{"compound": "SrPd2In", "space_group": "#194", "method": "HSE06", "volume of the unit cell (8 atoms) [Å³]": 191.9}
{"compound": "Pt3Ni3Cd2", "space_group": "#47", "method": "PBEsol", "cell volume V (8 atoms) [Å³]": 113.5, "volume per atom [Å³]": 14.19}
{"compound": "Ti2VCN2", "space_group": "#156", "method": "PET-OMAD-S (machine-learned potential)", "unit-cell volume (Z = 1) [Å³]": 54.89, "volume per atom [Å³]": 9.148}
{"compound": "Ti2TaMoNi2", "space_group": "#99", "method": "HSE12s", "unit cell volume [Å³]": 86.59, "number of atoms in the cell": 6}